DFT results

According to HSE06 hybrid DFT, C₁₁H₁₄N₄O₅ in P-1 has a calculated lowest direct bandgap of 4.39 eV and a calculated band gap in the presence of spin-orbit coupling of 4.33 eV.
At the r2SCAN+rVV10 level, LiBr₃ in R-3m shows a calculated lowest direct bandgap of 1.51 eV.
At the HSE06 hybrid DFT level, lead aluminate in Ama2 shows a calculated lowest direct bandgap of 5.27 eV, a calculated band gap in the presence of spin-orbit coupling of 5.02 eV and a calculated direct gap Eg,dir with spin-orbit coupling included of 5.02 eV.
At the r2SCAN+rVV10 level, Y₂Te₂S in Pnma shows a calculated lowest direct bandgap of 0.13 eV.